ordered Ca3In0.5Ga0.5 in I4/mmm by DFT (r2SCAN) => absorption of a small sphere in water (400 to 700 nm) 52 μm²/μm³, absorption of a small sphere in water (700 to 1350 nm) 4.9 μm²/μm³
LaRh2Sb in Pnma by DFT (r2SCAN) => absorption of a small sphere in water (400 to 700 nm) 15 μm²/μm³, absorption of a small sphere in water (700 to 1350 nm) 4.8 μm²/μm³
Ca2P2Pt in C2/m by DFT (r2SCAN) => absorption of a small sphere in water (400 to 700 nm) 15 μm²/μm³, absorption of a small sphere in water (700 to 1350 nm) 6.9 μm²/μm³
InMg6Zn in P4/mmm by DFT (r2SCAN) => absorption of a small sphere in water (400 to 700 nm) 6.9 μm²/μm³, absorption of a small sphere in water (700 to 1350 nm) 1.4 μm²/μm³
GaIr4Zn3 in I4/mmm by DFT (r2SCAN) => absorption of a small sphere in water (400 to 700 nm) 20 μm²/μm³, absorption of a small sphere in water (700 to 1350 nm) 7.5 μm²/μm³
La5Ru2Sb in I4/mcm by DFT (r2SCAN) => absorption of a small sphere in water (400 to 700 nm) 14 μm²/μm³, absorption of a small sphere in water (700 to 1350 nm) 5.1 μm²/μm³
BaCaGaPt in Amm2 by DFT (r2SCAN) => absorption of a small sphere in water (400 to 700 nm) 29 μm²/μm³, absorption of a small sphere in water (700 to 1350 nm) 9.2 μm²/μm³
AgBa5Pt2 in I4/mcm by DFT (r2SCAN) => absorption of a small sphere in water (400 to 700 nm) 31 μm²/μm³, absorption of a small sphere in water (700 to 1350 nm) 8.6 μm²/μm³
TiNb2Pd in F-43m by DFT (r2SCAN) => absorption of a small sphere in water (400 to 700 nm) 8.9 μm²/μm³, absorption of a small sphere in water (700 to 1350 nm) 2.4 μm²/μm³
Ba2In6PtRh in Immm by DFT (r2SCAN) => absorption of a small sphere in water (400 to 700 nm) 16 μm²/μm³, absorption of a small sphere in water (700 to 1350 nm) 4.0 μm²/μm³
NiCuSi in P21/m by DFT (r2SCAN) => absorption of a small sphere in water (400 to 700 nm) 20 μm²/μm³, absorption of a small sphere in water (700 to 1350 nm) 4.4 μm²/μm³
ordered Sr0.25Ca0.75Au in P4/mmm by DFT (r2SCAN) => absorption of a small sphere in water (400 to 700 nm) 37 μm²/μm³, absorption of a small sphere in water (700 to 1350 nm) 6.4 μm²/μm³
Al5AsRu6 in Immm by DFT (r2SCAN) => absorption of a small sphere in water (400 to 700 nm) 14 μm²/μm³, absorption of a small sphere in water (700 to 1350 nm) 13 μm²/μm³
Au5In4Ni in C2/m by DFT (r2SCAN) => absorption of a small sphere in water (400 to 700 nm) 16 μm²/μm³, absorption of a small sphere in water (700 to 1350 nm) 3.4 μm²/μm³
AgNb2Pt9 in P4/mmm by DFT (r2SCAN) => absorption of a small sphere in water (400 to 700 nm) 7.7 μm²/μm³, absorption of a small sphere in water (700 to 1350 nm) 2.5 μm²/μm³
Ti6Sn2N in Fm-3m by DFT (r2SCAN) => absorption of a small sphere in water (400 to 700 nm) 17 μm²/μm³, absorption of a small sphere in water (700 to 1350 nm) 4.9 μm²/μm³
Tl5Cu14Se10 in C2/m by DFT (r2SCAN) => absorption of a small sphere in water (400 to 700 nm) 10 μm²/μm³, absorption of a small sphere in water (700 to 1350 nm) 2.7 μm²/μm³
CaLaGa3 in Cmcm by DFT (r2SCAN) => absorption of a small sphere in water (400 to 700 nm) 17 μm²/μm³, absorption of a small sphere in water (700 to 1350 nm) 6.4 μm²/μm³
HfP2 in I4/mcm by DFT (r2SCAN) => absorption of a small sphere in water (400 to 700 nm) 6.5 μm²/μm³, absorption of a small sphere in water (700 to 1350 nm) 3.5 μm²/μm³
Cu3GaZn3 in Cmmm by DFT (r2SCAN) => absorption of a small sphere in water (400 to 700 nm) 21 μm²/μm³, absorption of a small sphere in water (700 to 1350 nm) 1.3 μm²/μm³
Ir3NiRu2 in P21/m by DFT (r2SCAN) => absorption of a small sphere in water (400 to 700 nm) 6.6 μm²/μm³, absorption of a small sphere in water (700 to 1350 nm) 1.6 μm²/μm³
Ge2PdPt in P21/m by DFT (r2SCAN) => absorption of a small sphere in water (400 to 700 nm) 13 μm²/μm³, absorption of a small sphere in water (700 to 1350 nm) 5.8 μm²/μm³
CoFeScTi in F-43m by DFT (r2SCAN) => absorption of a small sphere in water (400 to 700 nm) 9.7 μm²/μm³, absorption of a small sphere in water (700 to 1350 nm) 4.4 μm²/μm³
PbSnY in Cmcm by DFT (r2SCAN) => absorption of a small sphere in water (400 to 700 nm) 17 μm²/μm³, absorption of a small sphere in water (700 to 1350 nm) 4.7 μm²/μm³
PdRhW in Cmcm by DFT (r2SCAN) => absorption of a small sphere in water (400 to 700 nm) 8.0 μm²/μm³, absorption of a small sphere in water (700 to 1350 nm) 3.6 μm²/μm³
GeIrTe4 in C2/m by r2SCAN+rVV10 => absorption of a small sphere in water (400 to 700 nm) 14 μm²/μm³, absorption of a small sphere in water (700 to 1350 nm) 4.3 μm²/μm³